Simulation summary

SrMgVF6 in P-31c, No. 163
functional: r2SCAN+U
shear modulus: 27.9 GPa
Young's modulus: 74.1 GPa
Poisson ratio: 0.33
density: 3.59 g/cm³
hydrostatic bulk modulus: 71.2 GPa
universal anisotropy index: 1.1

Cs3Ba2PuO6 in C2/m, No. 12
functional: r2SCAN+U
formation energy: -2.5 eV per atom

amorphous SrTiO3, substitutional carbon on the oxygen site
functional: DFT-HSE06
remark: this method missed its lab check; a learned potential made the glass
standard deviation over sites of the vertical level above valence band (charge -2 to -1): 0.26 eV

LiAuS2(100) in C2/m, No. 12, 13.4 Å thick film
functional: HSEsol
calculated smallest direct gap: 1.945 eV